Ag2SrO4 [I41/a]
functional: r2SCAN with spin–orbit coupling
remark: The undoped crystal's own electrons and holes change the coefficient by 10 μV/K or more up to 10¹⁹ per cm³ at 900 K, and the second set's often at heavier doping and lower temperature too. Those values hang on the gap, and on giving electrons and holes the same relaxation time. r2SCAN usually makes a gap too narrow. HSE06 gives these bands a gap of 2.47 eV; The holes are so heavy that they may hop rather than move in bands, which the calculation assumes
intrinsic Seebeck coefficient at 900 K with DOS scattering: -649 μV K⁻¹